Simulation summary

| Compound | Space group | Functional | Remark | Result |
|---|---|---|---|---|
| Cs₂K₃Cu₇P₄ | P3̄m1, #164 | r²SCAN | - | cell volume (Z = 1) 402.6 Å³; volume per atom 25.16 Å³ |
| ε-Cu₃Sn | Pmmn, #59 | r²SCAN+D3(BJ) | - | cell volume V 109.6 Å³; number of atoms in the cell 8 |
| cubic elpasolite Rb₂KVF₆ | - | PBEsol | - | unit cell volume 692.4 Å³; number of atoms in the cell 40 |
| Ba₃Ti₂VO₉ | C2/m, #12 | r²SCAN+U | - | unit cell volume (30 atoms) 381.3 Å³; volume per atom 12.71 Å³ |
| AgZn₂Ga | R3m, #160 | r²SCAN | - | volume of the unit cell (hexagonal axes, 12 atoms) 190.0 Å³ |
| PbGe | F-43m | rSCAN | - | conventional cell volume 257.4 Å³; number of atoms in the cell 8 |
| Ni₂Pd₂Sn₃ | Amm2, #38 | PET-OMat-S (machine-learned potential) | - | cell volume 255.2 Å³; number of formula units Z 2; volume per atom 18.23 Å³ |
| CaCuGa₂Sn | C2, #5 | PET-OMAD-S (machine-learned potential) | - | unit-cell volume (Z = 2) 200.7 Å³ |
| Cs2PdAs2 | Cmcm | HSE06 | - | volume of the unit cell 697.2 Å³; number of atoms in the cell 20 |
| PtSi | P6₃/mmc, #194 | revTPSS | - | cell volume (Z = 2) 62.51 Å³; volume per atom 15.63 Å³ |
| La4Ti2N4Te3S | Amm2 | HSE06 | - | unit-cell volume 581.4 Å³; number of formula units Z 2 |
| Y₂AlGe₂ | P4/mbm, #127 | r²SCAN | - | cell volume (Z = 2) 210.6 Å³ |
| LiBa2In7 | P-4m2 | r²SCAN+rVV10 | - | unit cell volume 289.6 Å³; number of atoms in the cell 10 |
| ordered MgSi₀.₇₅Ge₀.₂₅P₀.₅As₁.₅ | P1, #1 | r²SCAN | - | volume of the conventional unit cell (16 atoms) 367.8 Å³; volume per atom 22.99 Å³ |
| PbCd₅Te₂S₄ | P1, #1 | r²SCAN | - | unit cell volume (Z = 1) 355.8 Å³ |
| Ir₁₁Zn₆B₅ | Pmm2, #25 | r²SCAN | - | volume of the unit cell 273.2 Å³; number of atoms in the cell 22 |
| ZnTe | P6₃/mmc, #194 | PET-OMAD-S (machine-learned potential) | - | unit cell volume 110.5 Å³; number of formula units Z 2 |
| skippenite (Bi₂Se₂Te) | - | PET-OMat-S+D3(BJ) (machine-learned potential) | - | cell volume V (hexagonal axes) 452.0 Å³; number of formula units Z 3 |
| Cs2NaLuCl6 double perovskite | Fm-3m | PBE | - | volume of the unit cell 1268 Å³; number of formula units Z 4 |
| Pt₄AgTi₅ | Pmmm, #47 | HSE06 | - | volume of the unit cell (10 atoms) 154.6 Å³ |
| Ba4SrAu2S7O | Cm | HSE06 | - | unit cell volume (Z = 2) 795.2 Å³ |
| RbCd₂InBr₆ | C2/c, #15 | r²SCAN+rVV10 | - | conventional cell volume 1350 Å³; number of formula units Z 4; volume per atom 33.74 Å³ |
| Cs2RbNpCl6 | P21/c | r²SCAN+rVV10 | - | unit cell volume 732.8 Å³; number of formula units Z 2 |
| Hf3Ti3In2 | C222 | WC | - | conventional cell volume (16 atoms) 309.8 Å³ |
| chalcopyrite LiInSe2 | I-42d | PBE | - | volume of the unit cell 435.5 Å³; number of atoms in the cell 16 |
| SrZrSe₂ | P4/mmm, #123 | PBEsol | - | conventional cell volume (4 atoms) 94.52 Å³ |
| KScTe2 | R-3m | r²SCAN+rVV10 | - | unit cell volume (hexagonal axes) 384.5 Å³; number of atoms in the cell 12 |
| MgAs₂ | P2₁/m, #11 | r²SCAN | - | conventional cell volume (Z = 2) 121.8 Å³; volume per atom 20.30 Å³ |
| Y₅ScRh₃Pd₃ | Imm2, #44 | r²SCAN | - | cell volume V 482.0 Å³; number of atoms in the cell 24; volume per atom 20.08 Å³ |
| Hf₄GaN₂ | Cmcm, #63 | r²SCAN | - | unit cell volume 418.3 Å³; number of atoms in the cell 28; volume per atom 14.94 Å³ |
| VGeO₄ | Pmmn, #59 | r²SCAN | - | cell volume (Z = 4) 229.2 Å³ |
| SnTaNbO6 | Cm | Hartree-Fock | doubtful: it relaxed to a cell whose proportions differ from the given one's by over 8% | unit cell volume (18 atoms) 301.3 Å³; volume per atom 16.74 Å³ |